Simulation summary

NaSc7V7O32Cl in Fmm2, orthorhombic; HSE06; net moment 0.00 μB/formula unit
radium scandium oxide Ra2Sc2O5 in P4/mmm, tetragonal; r²SCAN; net moment 0.00 μB/formula unit
PtFe15 in Pm-3m; GGA-PBEsol; net moment 35.62 μB/formula unit
Ca2GaSnN3 in P21/c; r²SCAN; net moment 0.00 μB/formula unit
indium fluoride InF3 in R-3c, rhombohedral; r²SCAN; net moment 0.00 μB/formula unit
cesium nickel arsenide CsNiAs in Pnma, orthorhombic; r²SCAN; net moment 0.00 μB/formula unit
magnesium zinc sulfide Mg3ZnS4 in P-43m, cubic; HSE06; net moment 0.00 μB/formula unit
lithium indium manganese oxide LiInMn4O10 in Pm, monoclinic; PBE+U (remark: another spin order may be lower); net moment 12.0 μB/formula unit
Ta2CN in P4/mmm, tetragonal; r²SCAN; net moment 0.00 μB/formula unit
CrSn2 intermetallic in Fddd, orthorhombic; r²SCAN (remark: not the ground state); net moment 3.76 μB/formula unit
KRbTeO3 in P-3, trigonal; r²SCAN; net moment 0.00 μB/formula unit
ZnK2OS in Fmmm, orthorhombic; r²SCAN; net moment 0.00 μB/formula unit